Computed values

1. PdSe2O5 [#15]: DFT-r2SCAN r²SCAN bandgap excluding SOC 1.25 eV
2. HgCs2SBr6 [#139]: DFT-r2SCAN r²SCAN bandgap excluding SOC 1.43 eV
3. ScK3Ge2O7 [#194]: DFT-r2SCAN r²SCAN bandgap excluding SOC 3.85 eV
4. Sr6Si2NCl [Fm-3m]: DFT-r2SCAN r²SCAN bandgap excluding SOC 0.30 eV